We ran r2SCAN+U+rVV10 on cubic Cl15CoPa6 (space group No. 229) and found that its average volume of cobalt atoms by Bader partitioning is 22.5 Å^3, its average volume of protactinium atoms by Bader partitioning is 21.5 Å^3 and its average volume of chlorine atoms by Bader partitioning is 32.8 Å^3. When CaNi3Ga2 (space group P6/mmm) is calculated with DFT (r2SCAN), the resistivity ρ at 300 K is 11.0 micro-ohm cm. We ran DFT (r2SCAN) on tetragonal AuCuSn2Sr (space group No. 119) and found that its Sr 4d partial density of states at the Fermi level per eV per Sr atom is 0.31, its Cu 3d partial density of states at the Fermi level per eV per Cu atom is 0.11, its Au 5d partial density of states at the Fermi level per eV per Au atom is 0.091, its Sn 5s partial density of states at the Fermi level per eV per Sn atom is 0.046 and its Sn 5p partial density of states at the Fermi level per eV per Sn atom is 0.40. We ran DFT (r2SCAN) on tetragonal Al2AsSb (space group No. 115) and found that its lattice parameter a is 4.192 Å, its unit-cell parameter c is 5.936 Å, its theoretical density is 3.990 g/cm³, its mean NN distance is 2.537 Å, its minimum first-shell distance around Sb is 2.636 Å and its largest Sb–ligand distance in the first coordination shell is 2.636 Å.